HSE12 gives AlNi6Ti5 in Immm a volume of the conventional unit cell (24 atoms) of 312.5 Å³ and a volume per atom of 13.02 Å³. SevenNet-l3i5 (machine-learned potential) gives ordered CsAuI1.5Br1.5 in Fmm2 a volume of the conventional unit cell (40 atoms) of 1606 Å³. r2SCAN meta-GGA gives Al2BaGeO6 in C2/c a conventional cell volume (Z = 4) of 562.8 Å³. r2SCAN meta-GGA gives Sc24Al40O95S in P1 a unit cell volume (Z = 1) of 1606 Å³.